Simulation summary

Q: What does r²SCAN shifted to the HSE06 gap give for CmB3O6 (C2/c)?
A: The refractive index at 589 nm (at 13° from c) is 1.70, the refractive index at 589 nm (at 49° from a) is 1.76 and the refractive index at 589 nm (along b) is 1.77.

Task: estimate the RPA+ on HSE06's orbitals result for vacancy-mediated carbon diffusion on the silicon sublattice in diamond-cubic silicon (q = -1, unpaired electrons: 1) (remark: The program warned of gap_may_close and lost_moment; this method missed its lab check).
Answer: migration barrier (in all three dimensions) 2.69 eV

Q: What does r²SCAN+rVV10 give for selenium (Se) (C2221, No. 20) (remark: has imaginary modes)?
A: The most imaginary phonon frequency is -30 cm-1 and the highest phonon frequency is 297 cm-1.

Q: What does DFT-r2SCAN give for FeB-type NdPt?
A: The mean interband ε2 from 800 to 2500 nm is 31.

Task: estimate the r²SCAN+rVV10 and r²SCAN result for Ca3GeSe4 (Pmm2, No. 25).
Answer: electron Frohlich coupling 1.66, electron polaron binding 37 meV, hole Frohlich coupling 2.83, hole polaron binding 65 meV and mean longitudinal polar phonon 22 meV

Task: estimate the r²SCAN+rVV10 result for Ba4Sr5Au2 intermetallic (P2/m, No. 10).
Answer: calculated band gap with spin-orbit coupling 0.00 eV

Q: What does r²SCAN+rVV10 give for TlBaAsS4 (P21/m, No. 11)?
A: The rms displacement along one axis at 298 K (Tl) is 0.185 Å, the rms displacement along one axis at 298 K (Ba) is 0.134 Å, the rms displacement along one axis at 298 K (As) is 0.126 Å and the rms displacement along one axis at 298 K (S) is 0.146 Å.

Task: estimate the DFT (LDA) result for the (010) surface of Ag2PbBr4 (silver lead bromide) (C2/m, No. 12) (11.2 Å thick) (remark: doubtful: it includes the strain energy of another functional's geometry).
Answer: surface energy 0.3 J/m2

Q: What does DFT-r2SCAN give for BaPdWO6 (barium palladium tungsten oxide) (P312, No. 149) (temp. 600 K)?
A: The cubic forces at classical thermal displacements percent of harmonic is 23, the four phonon percent of heat carrying phonons scattering is 11 and the tunnelling percent of conductivity is 17.

Q: What does HSE06 with spin–orbit coupling give for holes in BiWSbO6 (C2, No. 5)?
A: The highest power factor over relaxation time (300 K) is 9.6 ×10¹⁰ W/(m K² s), the highest power factor over relaxation time (600 K) is 15 ×10¹⁰ W/(m K² s) and the highest power factor over relaxation time (900 K) is 18 ×10¹⁰ W/(m K² s).

Q: What does DFT-r2SCAN give for bismuth incorporated on the titanium site (Bi_Ti) in TiO2 glass (site average) (remark: the same calculation in HSE06 failed its lab check; a learned potential made the glass)?
A: The transition level above valence band (+1/0) is 1.46 eV, the transition level above valence band (0/-1) is 0.85 eV, the transition level above valence band (-1/-2) is 2.93 eV and the transition level above valence band (+1/-1) is 1.16 eV.

Task: estimate the DFT-r2SCAN result for KAu(IO3)4 (P1, No. 1) (temp. 300 K).
Answer: lattice thermal conductivity (a) 0.42 W/(m K), lattice thermal conductivity (b) 0.78 W/(m K) and lattice thermal conductivity (c) 1.1 W/(m K)

Q: What does DFT-r2SCAN give for RbPd2O3 (R-3m) (at 600 K)?
A: The median speed (heat carriers along the best direction) is 1.9 km/s and the median lifetime (heat carriers along the best direction) is 3.2 ps.

Task: estimate the DFT-r2SCAN result for KHgBC3N3Cl (P21/c, No. 14).
Answer: energy above hull 489 meV/atom, cohesive energy 4.84 eV/atom, density 3.07 g/cm³ and formation energy with spin-orbit coupling -0.238 eV/atom

Task: estimate the DFT-r2SCAN result for Ca3AgIn12 intermetallic (P4/mmm, No. 123).
Answer: interband ε2 (3 eV) 6.1 and interband ε2 (5 eV) 3.5

Q: What does OFR2 give for Ga2AlPAs2 (I-4m2, No. 119)?
A: The calculated band gap is 1.6 eV.